HSE06 + spin-orbit coupling predicts that p-type conduction in N₈Si₆Sr (#44) has a peak thermoelectric power factor per relaxation time at 300 K of 23 ×10¹⁰ W/(m K² s), a peak thermoelectric power factor per relaxation time at 600 K of 37 ×10¹⁰ W/(m K² s) and a peak thermoelectric power factor per relaxation time at 900 K of 42 ×10¹⁰ W/(m K² s).
r2SCAN + spin-orbit coupling predicts that electron carriers in AuP (#74) (remark: The undoped crystal's own electrons and holes change the coefficient by 10 μV/K or more up to 10¹⁸ per cm³ at 900 K, and the second set's often at heavier doping and lower temperature too. Those values hang on the gap, and on giving electrons and holes the same relaxation time. r2SCAN usually makes a gap too narrow. HSE06 gives these bands a gap of 1.19 eV) has a peak relaxation-time-normalized power factor at 300 K with S at least 100 μV K⁻¹ in absolute value of 4.4 ×10¹⁰ W/(m K² s), a peak relaxation-time-normalized power factor at 600 K with S at least 100 μV K⁻¹ in absolute value of 15 ×10¹⁰ W/(m K² s) and a peak relaxation-time-normalized power factor at 900 K with S at least 100 μV K⁻¹ in absolute value of 44 ×10¹⁰ W/(m K² s).
HSE06 + spin-orbit coupling gives electron carriers in ordered ZnGe₀.₅Si₀.₅As₂ (#121) a peak relaxation-time-normalized power factor at 600 K with S at least 100 μV K⁻¹ in absolute value of 12 ×10¹⁰ W/(m K² s) and a peak relaxation-time-normalized power factor at 900 K with S at least 100 μV K⁻¹ in absolute value of 25 ×10¹⁰ W/(m K² s).
r2SCAN + spin-orbit coupling predicts that electron carriers in β-P₄Ru (remark: The undoped crystal's own electrons and holes change the coefficient by 10 μV/K or more up to 10¹⁸ per cm³ at 900 K, and the second set's often at heavier doping and lower temperature too. Those values hang on the gap, and on giving electrons and holes the same relaxation time. r2SCAN usually makes a gap too narrow. HSE06 gives these bands a gap of 1.92 eV) has a peak relaxation-time-normalized power factor at 300 K with S at least 100 μV K⁻¹ in absolute value of 14 ×10¹⁰ W/(m K² s).
HSE06 + spin-orbit coupling gives p-type conduction in Cl₄Nb (#12) (remark: The holes are so heavy that they may hop rather than move in bands, which the calculation assumes) a peak thermoelectric power factor per relaxation time at 300 K of 1.9 ×10¹⁰ W/(m K² s), a peak thermoelectric power factor per relaxation time at 600 K of 1.0 ×10¹⁰ W/(m K² s) and a peak thermoelectric power factor per relaxation time at 900 K of 0.68 ×10¹⁰ W/(m K² s).
r2SCAN + spin-orbit coupling predicts that holes in Ca2GeO4 (Fddd) has a peak thermoelectric power factor per relaxation time at 300 K of 15 ×10¹⁰ W/(m K² s), a peak thermoelectric power factor per relaxation time at 600 K of 22 ×10¹⁰ W/(m K² s) and a peak thermoelectric power factor per relaxation time at 900 K of 24 ×10¹⁰ W/(m K² s).
r2SCAN + spin-orbit coupling gives electron carriers in O₉Sr₄Ta₂ (#176) a peak thermoelectric power factor per relaxation time at 600 K of 5.7 ×10¹⁰ W/(m K² s) and a peak thermoelectric power factor per relaxation time at 900 K of 6.7 ×10¹⁰ W/(m K² s).
HSE06 + spin-orbit coupling predicts that p-type conduction in 3C-CSi has a peak thermoelectric power factor per relaxation time at 300 K of 31 ×10¹⁰ W/(m K² s), a peak thermoelectric power factor per relaxation time at 600 K of 75 ×10¹⁰ W/(m K² s) and a peak thermoelectric power factor per relaxation time at 900 K of 120 ×10¹⁰ W/(m K² s).
r2SCAN + spin-orbit coupling predicts that electron carriers in Al₂N₃Y (#36) has a peak thermoelectric power factor per relaxation time at 300 K of 3.8 ×10¹⁰ W/(m K² s), a peak thermoelectric power factor per relaxation time at 600 K of 11 ×10¹⁰ W/(m K² s) and a peak thermoelectric power factor per relaxation time at 900 K of 20 ×10¹⁰ W/(m K² s).
r2SCAN + spin-orbit coupling predicts that holes in Na3AlH6 (P21/c) has a peak thermoelectric power factor per relaxation time at 300 K of 7.2 ×10¹⁰ W/(m K² s), a peak thermoelectric power factor per relaxation time at 600 K of 17 ×10¹⁰ W/(m K² s) and a peak thermoelectric power factor per relaxation time at 900 K of 23 ×10¹⁰ W/(m K² s).
r2SCAN + spin-orbit coupling gives p-type conduction in AuSrTe₃Y (#11) (remark: The undoped crystal's own electrons and holes change the coefficient by 10 μV/K or more up to 10¹⁸ per cm³ at 600 K and up to 10¹⁹ at 900 K, and the second set's often at heavier doping and lower temperature too. Those values hang on the gap, and on giving electrons and holes the same relaxation time. r2SCAN usually makes a gap too narrow. HSE06 gives these bands a gap of 0.79 eV) a peak thermoelectric power factor per relaxation time at 300 K of 3.9 ×10¹⁰ W/(m K² s), a peak thermoelectric power factor per relaxation time at 600 K of 10 ×10¹⁰ W/(m K² s) and a peak thermoelectric power factor per relaxation time at 900 K of 15 ×10¹⁰ W/(m K² s).
r2SCAN + spin-orbit coupling gives p-type conduction in AuLaO (#129) (remark: The undoped crystal's own electrons and holes change the coefficient by 10 μV/K or more up to 10¹⁹ per cm³ at 600 K and up to 10²⁰ at 900 K, and the second set's often at heavier doping and lower temperature too. Those values, of which some even have their sign reversed, hang on the gap, and on giving electrons and holes the same relaxation time. r2SCAN usually makes a gap too narrow. HSE06 gives these bands a gap of 0.34 eV) a peak thermoelectric power factor per relaxation time at 300 K of 13 ×10¹⁰ W/(m K² s), a peak thermoelectric power factor per relaxation time at 600 K of 41 ×10¹⁰ W/(m K² s) and a peak thermoelectric power factor per relaxation time at 900 K of 71 ×10¹⁰ W/(m K² s).
HSE06 + spin-orbit coupling predicts that p-type conduction in P₂S₆Zr (#84) has a peak thermoelectric power factor per relaxation time at 300 K of 17 ×10¹⁰ W/(m K² s), a peak thermoelectric power factor per relaxation time at 600 K of 31 ×10¹⁰ W/(m K² s) and a peak thermoelectric power factor per relaxation time at 900 K of 38 ×10¹⁰ W/(m K² s).
r2SCAN + spin-orbit coupling predicts that electron carriers in BaIn₂O₁₄P₄ (#15) has a peak thermoelectric power factor per relaxation time at 300 K of 2.9 ×10¹⁰ W/(m K² s), a peak thermoelectric power factor per relaxation time at 600 K of 8.1 ×10¹⁰ W/(m K² s) and a peak thermoelectric power factor per relaxation time at 900 K of 14 ×10¹⁰ W/(m K² s).
HSE06 + spin-orbit coupling gives p-type conduction in α-B a peak relaxation-time-normalized power factor at 300 K with S at least 100 μV K⁻¹ in absolute value of 4.4 ×10¹⁰ W/(m K² s), a peak relaxation-time-normalized power factor at 600 K with S at least 100 μV K⁻¹ in absolute value of 13 ×10¹⁰ W/(m K² s) and a peak relaxation-time-normalized power factor at 900 K with S at least 100 μV K⁻¹ in absolute value of 29 ×10¹⁰ W/(m K² s).
HSE06 + spin-orbit coupling predicts that electron carriers in AgBiSSe (#186) has a peak thermoelectric power factor per relaxation time at 300 K of 3.5 ×10¹⁰ W/(m K² s), a peak thermoelectric power factor per relaxation time at 600 K of 10 ×10¹⁰ W/(m K² s) and a peak thermoelectric power factor per relaxation time at 900 K of 17 ×10¹⁰ W/(m K² s).
r2SCAN + spin-orbit coupling gives electron carriers in Te₅Zr (#8) (remark: The undoped crystal's own electrons and holes change the coefficient by 10 μV/K or more up to 10¹⁸ per cm³ at 300 K, up to 10¹⁹ at 600 K and up to 10²⁰ at 900 K, and the second set's often at heavier doping and lower temperature too. Those values, of which some even have their sign reversed, hang on the gap, and on giving electrons and holes the same relaxation time. r2SCAN usually makes a gap too narrow. HSE06 gives these bands a gap of 0.29 eV) a peak thermoelectric power factor per relaxation time at 300 K of 11 ×10¹⁰ W/(m K² s), a peak thermoelectric power factor per relaxation time at 600 K of 37 ×10¹⁰ W/(m K² s) and a peak thermoelectric power factor per relaxation time at 900 K of 59 ×10¹⁰ W/(m K² s).
r2SCAN + spin-orbit coupling gives electron carriers in HfPdSi (#62) (remark: The undoped crystal's own electrons and holes change the coefficient by 10 μV/K or more up to 10²⁰ per cm³ at 300 K, up to 10²⁰ at 600 K and up to 10²¹ at 900 K, and the second set's often at heavier doping and lower temperature too. Those values hang on the overlap, and on giving electrons and holes the same relaxation time. HSE06 gives these bands no gap) a peak thermoelectric power factor per relaxation time at 300 K of 7.5 ×10¹⁰ W/(m K² s), a peak thermoelectric power factor per relaxation time at 600 K of 24 ×10¹⁰ W/(m K² s) and a peak thermoelectric power factor per relaxation time at 900 K of 32 ×10¹⁰ W/(m K² s).
r2SCAN + spin-orbit coupling gives electron carriers in AsLiSe₂ (#9) (remark: The undoped crystal's own electrons and holes change the coefficient by 10 μV/K or more up to 10¹⁸ per cm³ at 900 K, and the second set's often at heavier doping and lower temperature too. Those values hang on the gap, and on giving electrons and holes the same relaxation time. r2SCAN usually makes a gap too narrow. HSE06 gives these bands a gap of 1.21 eV) a peak thermoelectric power factor per relaxation time at 300 K of 14 ×10¹⁰ W/(m K² s), a peak thermoelectric power factor per relaxation time at 600 K of 30 ×10¹⁰ W/(m K² s) and a peak thermoelectric power factor per relaxation time at 900 K of 49 ×10¹⁰ W/(m K² s).
r2SCAN + spin-orbit coupling predicts that p-type conduction in BBa₃O₃P (#194) has a peak thermoelectric power factor per relaxation time at 300 K of 25 ×10¹⁰ W/(m K² s) and a peak thermoelectric power factor per relaxation time at 600 K of 39 ×10¹⁰ W/(m K² s).
r2SCAN + spin-orbit coupling gives p-type conduction in ordered RuAs₁.₅P₀.₅ (#6) (remark: The undoped crystal's own electrons and holes change the coefficient by 10 μV/K or more up to 10¹⁸ per cm³ at 600 K and up to 10²⁰ at 900 K, and the second set's often at heavier doping and lower temperature too. Those values hang on the gap, and on giving electrons and holes the same relaxation time. r2SCAN usually makes a gap too narrow. HSE06 gives these bands a gap of 0.84 eV) a peak relaxation-time-normalized power factor at 300 K with S at least 100 μV K⁻¹ in absolute value of 14 ×10¹⁰ W/(m K² s).
r2SCAN + spin-orbit coupling gives electron carriers in BrDyS (#59) a peak relaxation-time-normalized power factor at 300 K with S at least 100 μV K⁻¹ in absolute value of 21 ×10¹⁰ W/(m K² s).
r2SCAN + spin-orbit coupling predicts that electrons in Cu2MgSiS4 (Pmn21) has a peak relaxation-time-normalized power factor at 300 K with S at least 100 μV K⁻¹ in absolute value of 15 ×10¹⁰ W/(m K² s).
HSE06 + spin-orbit coupling predicts that electrons in Sr2Sc2O5 (P4/mmm) has a peak thermoelectric power factor per relaxation time at 300 K of 3.6 ×10¹⁰ W/(m K² s), a peak thermoelectric power factor per relaxation time at 600 K of 9.7 ×10¹⁰ W/(m K² s) and a peak thermoelectric power factor per relaxation time at 900 K of 17 ×10¹⁰ W/(m K² s).
r2SCAN + spin-orbit coupling gives electron carriers in Ge₂MgO₇Sr₂ melilite a peak thermoelectric power factor per relaxation time at 300 K of 2.7 ×10¹⁰ W/(m K² s), a peak thermoelectric power factor per relaxation time at 600 K of 7.4 ×10¹⁰ W/(m K² s) and a peak thermoelectric power factor per relaxation time at 900 K of 14 ×10¹⁰ W/(m K² s).
HSE06 + spin-orbit coupling predicts that electron carriers in AgAlSe₄Zn₂ (#121) has a peak thermoelectric power factor per relaxation time at 300 K of 1.6 ×10¹⁰ W/(m K² s), a peak thermoelectric power factor per relaxation time at 600 K of 4.3 ×10¹⁰ W/(m K² s) and a peak thermoelectric power factor per relaxation time at 900 K of 7.6 ×10¹⁰ W/(m K² s).
HSE06 + spin-orbit coupling predicts that electron carriers in GaTe (#160) has a peak thermoelectric power factor per relaxation time at 300 K of 7.7 ×10¹⁰ W/(m K² s), a peak thermoelectric power factor per relaxation time at 600 K of 24 ×10¹⁰ W/(m K² s) and a peak thermoelectric power factor per relaxation time at 900 K of 49 ×10¹⁰ W/(m K² s).
HSE06 + spin-orbit coupling predicts that p-type conduction in O₇Rb₆Si₂ (#14) has a peak thermoelectric power factor per relaxation time at 300 K of 5.4 ×10¹⁰ W/(m K² s).
HSE06 + spin-orbit coupling predicts that electron carriers in S₄Sc₂Sr (#62) has a peak relaxation-time-normalized power factor at 900 K with S at least 100 μV K⁻¹ in absolute value of 19 ×10¹⁰ W/(m K² s).
HSE06 + spin-orbit coupling predicts that electron carriers in Be₂K₂Na₄O₅ (#136) has a peak thermoelectric power factor per relaxation time at 300 K of 2.8 ×10¹⁰ W/(m K² s), a peak thermoelectric power factor per relaxation time at 600 K of 7.8 ×10¹⁰ W/(m K² s) and a peak thermoelectric power factor per relaxation time at 900 K of 14 ×10¹⁰ W/(m K² s).
HSE06 + spin-orbit coupling gives electrons in Ca2AlTaO6 (P21/c) a peak relaxation-time-normalized power factor at 300 K with S at least 100 μV K⁻¹ in absolute value of 8.9 ×10¹⁰ W/(m K² s).
r2SCAN + spin-orbit coupling gives electron carriers in B₄Bi₂CaO₁₀ (#2) a peak thermoelectric power factor per relaxation time at 300 K of 4.9 ×10¹⁰ W/(m K² s), a peak thermoelectric power factor per relaxation time at 600 K of 5.1 ×10¹⁰ W/(m K² s) and a peak thermoelectric power factor per relaxation time at 900 K of 4.5 ×10¹⁰ W/(m K² s).